Formula  Symmetry  Theory  Result
TiAuIn2  P4/mmm, no. 123  DFT-PBEsol  unit cell volume 74.84 Å³; number of atoms in the cell 4
TaSiC2  P3m1, no. 156  DFT-PBE  unit cell volume (12 atoms) 148.4 Å³
Pt9ZnGa2  P4/mmm  DFT-r2SCAN  unit cell volume 178.4 Å³; number of atoms in the cell 12
Hg3Mg5S5Se3  P3m1, no. 156  DFT-PBEsol  unit cell volume 397.6 Å³; number of formula units Z 1